Calculated properties

beta-CaB4O7(010) surface / the study of adsorption in HSE06+D4 (starting from r2SCAN's structures) / adsorption energy of H2O less that of NH3 by HSE06+D4 -0.03 eV